First-principles data

Nb4Te3 [R-3m] by rVV10 => cell volume (hexagonal axes) 468.3 Å³, number of formula units Z 3
Cu3LiGe2O6 [R-3c] by r²SCAN => unit cell volume (hexagonal axes) 745.9 Å³, number of atoms in the cell 72, volume per atom 10.36 Å³
Al2PAs [R3m] by SevenNet-0 (machine-learned potential) => cell volume V (hexagonal axes) 530.2 Å³, number of atoms in the cell 24
Cd4Au2K [P4_2/mnm] by PBEsol => unit cell volume 319.3 Å³, number of formula units Z 2
IrNbTaV [F-43m] by PET-OMAD-S (machine-learned potential) => unit cell volume (16 atoms) 245.2 Å³
In2Te2Se [Imm2] by r²SCAN+rVV10 => unit-cell volume (10 atoms) 338.0 Å³
Cr2Ta3 [R-3m] by OFR2 => volume of the unit cell (hexagonal axes, 15 atoms) 227.1 Å³
MnCaF6 [P312] by r²SCAN => volume of the conventional unit cell (8 atoms) 108.2 Å³
Ga2AlSb3 [P3m1] by PBEsol => unit cell volume (Z = 1) 173.0 Å³
SnTiO4 [Cmmm] by LDA => cell volume V 131.0 Å³, number of formula units Z 2, volume per atom 10.91 Å³
RbCu4S3 [P4/mmm] by r²SCAN => unit-cell volume (Z = 1) 143.6 Å³, volume per atom 17.95 Å³
SrYCd4 [I-4m2] by r²SCAN => cell volume V 339.1 Å³, number of formula units Z 2, volume per atom 28.26 Å³
YSe [P63/mmc] by r²SCAN => volume of the unit cell 192.9 Å³, number of formula units Z 4
Al2Ga3P2Sb3 [R3m] by r²SCAN => unit cell volume (hexagonal axes) 759.6 Å³, number of atoms in the cell 30
HfGeO4 [Cmcm] by r²SCANh => unit cell volume (Z = 4) 309.4 Å³, volume per atom 12.89 Å³
AuCd2 [I4/mcm] by r²SCAN => unit cell volume (Z = 4) 250.6 Å³, volume per atom 20.88 Å³